LiBe4N3 in R-3m | AFQMC on cohesion (with the RPA's size correction) | E_coh (AFQMC): 4.90 eV atom⁻¹ | correlation share of E_coh: 31 %
LiSbS2 in C2/c | AFQMC on cohesion (with the RPA's size correction) | E_coh (AFQMC): 3.378 eV atom⁻¹ | correlation share of E_coh: 52 %